Calculated properties

r2SCAN meta-GGA gives Sc3Ni2CuZn3 in P-62m, No. 189 an interband part of Im ε(ω) at a photon energy of 3 eV of 12 and an interband part of Im ε(ω) at a photon energy of 5 eV of 8.2. r2SCAN meta-GGA predicts that YAu4Ge2 in Cmmm has an interband part of Im ε(ω) at a photon energy of 3 eV of 13 and an interband part of Im ε(ω) at a photon energy of 5 eV of 6.2.